Compound; Symmetry; Method; a-axis resistivity at 300 K [μΩ-cm]; c-axis resistivity at 300 K [μΩ-cm]
La5PtSe4; I4/mmm, tetragonal; PBEsol + spin-orbit coupling; 39; 76